{"formula": "orthorhombic Co3Ga9Lu2", "sg": "#63", "xc": "r2SCAN", "nearest neighbours (Co–Ga) [Å]": 2.45, "nearest neighbours (Lu–Ga) [Å]": 2.91}
{"formula": "monoclinic Ga2MoO6V", "sg": "#15", "xc": "r²SCAN+U", "nearest neighbours (Ga–O) [Å]": 1.81, "nearest neighbours (V–O) [Å]": 1.92, "nearest neighbours (Mo–O) [Å]": 2.13}
{"formula": "monoclinic F6K2MoTl", "sg": "#14", "xc": "r²SCAN+U", "nearest neighbours (Mo–F) [Å]": 2.07, "nearest neighbours (K–F) [Å]": 2.62, "nearest neighbours (Tl–F) [Å]": 2.65}
{"formula": "triclinic ordered TiGe0.25Si1.75", "sg": "#2", "xc": "r2SCAN", "nearest neighbours (Si–Si) [Å]": 2.39, "nearest neighbours (Ge–Si) [Å]": 2.44, "nearest neighbours (Ti–Si) [Å]": 2.56}
{"formula": "tetragonal Mn5Ta4V", "sg": "#123", "xc": "r2SCAN", "nearest neighbours (V–Mn) [Å]": 2.59, "nearest neighbours (Ta–Mn) [Å]": 2.62}
{"formula": "orthorhombic Ga2Rh", "sg": "#62", "xc": "r2SCAN", "nearest neighbours (Rh–Ga) [Å]": 2.53}
{"formula": "C15H10MnO7", "sg": "C2/c", "xc": "r²SCAN+rVV10", "nearest neighbours (H–O) [Å]": 0.97, "nearest neighbours (H–C) [Å]": 1.08, "nearest neighbours (C–O) [Å]": 1.22, "nearest neighbours (C–C) [Å]": 1.38, "nearest neighbours (Mn–O) [Å]": 2.13}
{"formula": "Sr2PuO4", "sg": "Pbam", "xc": "r2SCAN", "nearest neighbours (Pu–O) [Å]": 2.17, "nearest neighbours (Sr–O) [Å]": 2.49}
{"formula": "orthorhombic AgBr4CsCu2", "sg": "#23", "xc": "r²SCAN+rVV10", "nearest neighbours (Cu–Br) [Å]": 2.26, "nearest neighbours (Ag–Br) [Å]": 2.71, "nearest neighbours (Cs–Br) [Å]": 3.58}
{"formula": "monoclinic HMnO3P", "sg": "#14", "xc": "r²SCAN+U", "nearest neighbours (H–P) [Å]": 1.40, "nearest neighbours (P–O) [Å]": 1.51, "nearest neighbours (Mn–O) [Å]": 2.07}
{"formula": "rhombohedral BaGaPdSn", "sg": "#160", "xc": "r2SCAN", "nearest neighbours (Pd–Ga) [Å]": 2.61, "nearest neighbours (Pd–Sn) [Å]": 2.78, "nearest neighbours (Ba–Ga) [Å]": 3.44}
{"formula": "tetragonal HfSbZr", "sg": "#129", "xc": "r2SCAN", "nearest neighbours (Hf–Hf) [Å]": 2.88, "nearest neighbours (Zr–Sb) [Å]": 2.95}
{"formula": "tetragonal PtTe", "sg": "#131", "xc": "r²SCAN+rVV10", "nearest neighbours (Pt–Te) [Å]": 2.60}
{"formula": "monoclinic CuRh2Se4", "sg": "#12", "xc": "r2SCAN", "nearest neighbours (Rh–Se) [Å]": 2.47, "nearest neighbours (Cu–Se) [Å]": 2.55}
{"formula": "triclinic At2Te2Zr", "sg": "#2", "xc": "r²SCAN+rVV10", "nearest neighbours (Te–Te) [Å]": 2.70, "nearest neighbours (Zr–Te) [Å]": 2.96, "nearest neighbours (Zr–At) [Å]": 3.05}
{"formula": "rhombohedral Ag4Mn3Te8", "sg": "#166", "xc": "r²SCAN+rVV10", "nearest neighbours (Ag–Te) [Å]": 2.68, "nearest neighbours (Mn–Te) [Å]": 2.77, "nearest neighbours (Ag–Ag) [Å]": 2.83}
{"formula": "monoclinic C11H17NO6", "sg": "#4", "xc": "r²SCAN+rVV10", "nearest neighbours (C–H) [Å]": 1.09, "nearest neighbours (C–O) [Å]": 1.21, "nearest neighbours (C–N) [Å]": 1.36}
{"formula": "tetragonal BaNa2O4Ti", "sg": "#121", "xc": "r2SCAN", "nearest neighbours (Ti–O) [Å]": 1.83, "nearest neighbours (Na–O) [Å]": 2.26, "nearest neighbours (Ba–O) [Å]": 2.80}
{"formula": "triclinic CuF6Re", "sg": "#2", "xc": "r2SCAN", "nearest neighbours (Re–F) [Å]": 1.93, "nearest neighbours (Cu–F) [Å]": 1.96}
{"formula": "MnScInTe3", "sg": "Cmcm", "xc": "r²SCAN+rVV10", "nearest neighbours (Mn–Te) [Å]": 2.66, "nearest neighbours (Sc–Te) [Å]": 2.96, "nearest neighbours (In–Te) [Å]": 3.45}
{"formula": "orthorhombic Cd4PoSe3", "sg": "#25", "xc": "r²SCAN+rVV10", "nearest neighbours (Cd–Se) [Å]": 2.64, "nearest neighbours (Cd–Po) [Å]": 2.86}
{"formula": "Y2InTe4", "sg": "Fd-3m", "xc": "r²SCAN+rVV10", "nearest neighbours (In–Te) [Å]": 2.90, "nearest neighbours (Y–Te) [Å]": 3.07}
{"formula": "monoclinic CoNiP6", "sg": "#12", "xc": "r2SCAN", "nearest neighbours (Co–P) [Å]": 2.22, "nearest neighbours (P–P) [Å]": 2.23, "nearest neighbours (Ni–P) [Å]": 2.25}
{"formula": "rhombohedral Br8CdMn3", "sg": "#166", "xc": "r²SCAN+U+rVV10", "nearest neighbours (Mn–Br) [Å]": 2.70, "nearest neighbours (Cd–Br) [Å]": 2.76}